DFT results

At the phonons alone in r2SCAN, at 300 K level, CsCl-type PdBe shows a mean free path of electrons at 300 K in r2SCAN, with any correction for spin-orbit coupling of 11.8 nm and a phonon-limited resistivity at 300 K of 10.09 μΩ cm.
At the the Boltzmann equation for a metal (on r2SCAN's electron-phonon coupling, with PBEsol's spin-orbit correction) level, TaRhGa (space group P-62m) shows a mean free path of electrons at 300 K in r2SCAN, with any correction for spin-orbit coupling of 3.0 nm, a phonon-limited resistivity at 300 K of 93.63 μΩ cm, a resistivity at 300 K of a square wire 8 nm wide in r2SCAN, with any correction for spin-orbit coupling of 62.2 μΩ cm, a Drude lifetime of the electrons at 300 K in r2SCAN, with any correction for spin-orbit coupling of 5.6 fs, a ratio of the highest to the lowest resistivity by direction in r2SCAN, with any correction for spin-orbit coupling of 2.50 and a phonon-limited resistivity at 300 K along the best direction in r2SCAN, with any correction for spin-orbit coupling of 56.20 μΩ cm.
At the phonons alone in r2SCAN, at 300 K level, La2Mg3Al (space group R-3m) shows a mean free path of electrons at 300 K in r2SCAN, with any correction for spin-orbit coupling of 4.7 nm and a phonon-limited resistivity at 300 K of 39.41 μΩ cm.
According to phonons alone in r2SCAN, at 300 K, Pd3Se2 (space group R32) has a mean free path of electrons at 300 K in r2SCAN, with any correction for spin-orbit coupling of 9.1 nm and a phonon-limited resistivity at 300 K in r2SCAN, with any correction for spin-orbit coupling of 25.88 μΩ cm.
According to phonons alone in r2SCAN, at 300 K, Y2Al (space group Pnma) has a mean free path of electrons at 300 K in r2SCAN, with any correction for spin-orbit coupling of 2.5 nm and a phonon-limited resistivity at 300 K in r2SCAN, with any correction for spin-orbit coupling of 107.33 μΩ cm.
At the phonons alone in r2SCAN, at 300 K level, DyAlGe (space group Cmcm) shows a mean free path of electrons at 300 K in r2SCAN, with any correction for spin-orbit coupling of 12.3 nm and a phonon-limited resistivity at 300 K in r2SCAN, with any correction for spin-orbit coupling of 18.78 μΩ cm.